Calculated properties

Task: estimate the r2SCAN result for B3 magnesium sulfide.
Answer: conventional cell volume 181.5 Å³, number of formula units Z 4 and volume per atom 22.69 Å³

Q: What does HSE06 give for cubic LaOH [F-43m, No. 216]?
A: The conventional cell volume (12 atoms) is 181.0 Å³.

Q: What does r2SCAN give for monoclinic Ca2YLuCo4Ge4 [C2/m, No. 12]?
A: The conventional cell volume is 441.3 Å³ and the number of formula units Z is 2.

Task: estimate the r2SCAN result for tetragonal TaRh4Al5 [P4/mmm, No. 123].
Answer: conventional cell volume (Z = 1) 138.7 Å³

Q: What does PET-OMat-S+D3(BJ) (machine-learned potential) give for zinc blende cadmium sulfide?
A: The conventional cell volume is 201.5 Å³, the number of formula units Z is 4 and the volume per atom is 25.19 Å³.

Task: estimate the r2SCAN+D3(BJ) result for trigonal Zn4SSeTe2 [P3m1, No. 156].
Answer: conventional cell volume (8 atoms) 194.9 Å³

Task: estimate the r2SCAN+rVV10 result for hexagonal Ga2AlN2As [P6_3mc, No. 186].
Answer: conventional cell volume 183.3 Å³ and number of atoms in the cell 12

Task: estimate the PET-OMat-S (machine-learned potential) result for SrAg2PtGe [I4mm].
Answer: conventional cell volume 220.3 Å³ and number of formula units Z 2

Task: estimate the MACE-MPA-0 (machine-learned potential) result for rock salt yttrium arsenide.
Answer: conventional cell volume (Z = 4) 199.6 Å³

Task: estimate the PBEsol result for wulfenite (lead molybdate).
Answer: conventional cell volume (Z = 4) 352.6 Å³

Task: estimate the PET-OMat-S+D3(BJ) (machine-learned potential) result for tetragonal ordered Cd0.25Zn0.75S [P-4m2, No. 115].
Answer: conventional cell volume (8 atoms) 166.2 Å³

Task: estimate the PET-MAD-S 1.6 (machine-learned potential) result for trigonal InAlPAs [P3m1, No. 156].
Answer: conventional cell volume (4 atoms) 97.18 Å³

Q: What does r2SCAN+SOC give for tetragonal RbIn4 [I4/mmm, No. 139]?
A: The conventional cell volume (10 atoms) is 309.2 Å³.

Q: What does LDA give for IrCu2Al3 [P4/mmm]?
A: The conventional cell volume is 76.33 Å³ and the number of formula units Z is 1.

Task: estimate the PET-OMAD-S (machine-learned potential) result for BaSr2TiCrO8 [R3m].
Answer: conventional cell volume (hexagonal axes) 579.9 Å³ and number of formula units Z 3

Q: What does r2SCAN give for rhombohedral La6MoO12 [R-3, No. 148]?
A: The conventional cell volume (hexagonal axes, Z = 3) is 912.0 Å³ and the volume per atom is 16.00 Å³.

Q: What does r2SCAN+U+rVV10 give for KMoH2Cl8 [P-1]?
A: The conventional cell volume is 307.2 Å³ and the number of formula units Z is 1.

Q: What does PET-MAD-S 1.6 (machine-learned potential) give for MgHgF3 [Pm-3m]?
A: The conventional cell volume is 63.65 Å³ and the number of formula units Z is 1.

Q: What does PBEsol give for BaSmRu [Pbcm]?
A: The conventional cell volume is 337.4 Å³ and the number of formula units Z is 4.

Task: estimate the r2SCAN result for orthorhombic MgAu2In2 [Pmmn, No. 59].
Answer: conventional cell volume 212.0 Å³ and number of atoms in the cell 10

Task: estimate the r2SCAN result for hexagonal La2Zn3Al6 [P-62m, No. 189].
Answer: conventional cell volume 222.1 Å³, number of atoms in the cell 11 and volume per atom 20.19 Å³

Q: What does r2SCAN give for monoclinic AgGa4Al5 [C2/m, No. 12]?
A: The conventional cell volume (20 atoms) is 330.4 Å³ and the volume per atom is 16.52 Å³.

Task: estimate the r2SCAN result for orthorhombic TiNbCo4 [Pmma, No. 51] (remark: doubtful).
Answer: conventional cell volume 152.3 Å³, number of atoms in the cell 12 and volume per atom 12.69 Å³

Q: What does r2SCAN give for triclinic GaTa3N6 [P1, No. 1]?
A: The conventional cell volume is 373.5 Å³ and the number of formula units Z is 3.